Computed values

PBE predicts that MnCdGa4 (I4/mcm, no. 140) (remark: another spin order may be lower) has a net magnetic moment of 2.86 μB per formula unit. r2SCAN+rVV10 predicts that TlAmS2 (R-3m) has a magnetic moment of 0.00 μB per formula unit. r2SCAN+U predicts that TlFeO(CO3) (P2/c, no. 13) has a net magnetic moment per formula unit of 0.00 μB. r2SCAN+rVV10 gives K3NaPa2Se6 (C2/m, no. 12) a net moment of 0.00 μB/formula unit. AM05 gives Zn3Pt6CoNi2 (C2/m, no. 12) (remark: doubtful; another spin order may be lower) a magnetic moment of 3.57 μB per formula unit. HSEsol gives defect chalcopyrite CdGa2Te4 a net moment per formula unit of 0.00 μB. r2SCAN+rVV10 gives GaAlIr2Te8 (P2/m, no. 10) a net magnetic moment of 0.00 μB/formula unit. r²SCAN predicts that Pt2NiIn (P4/mmm, no. 123) (remark: the magnetic order is undecided) has a magnetic moment of 0.00 μB/formula unit. r²SCAN gives AgAlTe3 (Pnma, no. 62) a total magnetic moment per formula unit of 0.00 μB. r2SCAN+rVV10 predicts that RuSbS (P21/c) has a magnetic moment per formula unit of 0.00 μB. HSE06 predicts that Li3Sm3Te2O12 (Ia-3d, no. 230) (remark: 4f moments left out) has a magnetic moment of 0.00 μB per formula unit. r2SCAN+U+rVV10 predicts that MnPaI6 (C2/m, no. 12) has a net magnetic moment per formula unit of 6.0 μB. r²SCAN gives CrGe (P213, no. 198) (remark: other calculations of this phase find no net moment) a magnetic moment of 1.94 μB per formula unit. r²SCAN predicts that IrPS (P21/c, no. 14) has a magnetic moment of 0.00 μB per formula unit. WC predicts that Ni7Ge (Fm-3m) has a magnetic moment of 2.53 μB per formula unit. vdW-DF2 predicts that Cd6MgMnS4Se4 (P2/m) (remark: another spin order may be lower) has a magnetic moment per formula unit of 4.76 μB. PBE+D3(BJ) gives VReS3Te (P3m1, no. 156) (remark: another spin order may be lower) a magnetic moment of 0.65 μB/formula unit. r2SCAN+rVV10 predicts that VTe2 (C2/m, no. 12) has a total magnetic moment of 1.42 μB per formula unit. r²SCAN predicts that CaO4H4(O2) (P-1, no. 2) has a total magnetic moment per formula unit of 0.00 μB. PBEsol predicts that CoPd5CuGaS2 (C222, no. 21) (remark: the magnetic order is undecided) has a total magnetic moment of 0.00 μB/formula unit. HSE06 gives rock-salt AgI a total spin moment per formula unit of 0.00 μB. r2SCAN+rVV10 predicts that Li2SiO3 (Cmc21, no. 36) has a magnetic moment of 0.00 μB per formula unit. HSE06 predicts that CaVSiO5 (P21/c, no. 14) has a net magnetic moment per formula unit of 0.00 μB. r²SCAN gives Pr2Pt2In (P4/mbm, no. 127) (remark: 4f moments left out) a net moment per formula unit of 0.00 μB. r2SCAN+U+rVV10 gives NaNiWCl6 (P2221, no. 17) a net moment per formula unit of 0.00 μB. r²SCAN predicts that ScTi2N3 (Immm, no. 71) has a magnetic moment per formula unit of 0.00 μB. r²SCAN predicts that Ca(N3)2 (Ccce, no. 68) has a net magnetic moment of 0.00 μB/formula unit. r2SCAN+rVV10 predicts that Cs4Tc2TeCl10 (I4/mmm, no. 139) has a magnetic moment of 0.00 μB per formula unit. r²SCAN gives Co9SnGe8 (P-6m2, no. 187) a net moment of 0.00 μB/formula unit. r²SCAN gives Cu6BN (P-3m1, no. 164) a net magnetic moment per formula unit of 0.00 μB. r²SCAN predicts that Li2CuScO4 (I-4m2) has a magnetic moment per formula unit of 0.00 μB. r2SCAN+U+rVV10 gives PbInTiI6 (P1, no. 1) a magnetic moment of 1.00 μB/formula unit.